With r²SCAN with HSE06 band edges, we obtain for the point defect Cl_O in tetragonal barium metatitanate (1b site (0.5, 0.5, 0.04), under growth conditions most favorable to the defect) (remark: further charges may be stable; By its imaginary polar vibration the perfect crystal would distort at 0 K, and these numbers are for the undistorted form) a defect formation energy of the 0 charge state for E_F at the valence band edge of 2.52 eV. Calculations on Sr2Ga (space group Pnma) with DFT-r2SCAN yield a net spin moment of 0.00 μB/atom.